Computed values

* monoclinic cadmium orthoarsenate (P2<sub>1</sub>/c), O-site N, 4e position (0.08, 0.57, 0.67), grown under conditions most conducive to this defect: r2SCAN with HSE06 band edges (remark: further charges may be stable) formation energy with Fermi level at valence band top (charge +3) -0.60 eV, formation energy with Fermi level at valence band top (charge +2) 0.56 eV, formation energy with Fermi level at valence band top (charge +1) 2.54 eV, formation energy with Fermi level at valence band top (charge 0) 3.61 eV, formation energy with Fermi level at valence band top (charge -1) 5.69 eV
* tetragonal zinc tetraphosphide (P4<sub>1</sub>2<sub>1</sub>2), P-site As, Wyckoff site 8b, x = 0.01, y = 0.9, z = 0.13, growth conditions minimizing the defect formation energy: r2SCAN with HSE06 band edges formation energy with Fermi level at valence band top (charge 0) 0.22 eV
* half-Heusler YNiSb, H interstitial, defect formation energy minimized over growth conditions: r2SCAN with HSE06 band edges (remark: further charges may be stable) formation energy with Fermi level at valence band top (charge +1) 1.23 eV, formation energy with Fermi level at valence band top (charge -1) 1.98 eV
* InAl2As3 (Cc), Mg on Al's site, site 4a at 0.0 0.25 0.5, in the growth that favours it most: r2SCAN+rVV10 with HSE06 band edges formation energy with Fermi level at valence band top (charge 0) 1.24 eV, formation energy with Fermi level at valence band top (charge -1) 1.28 eV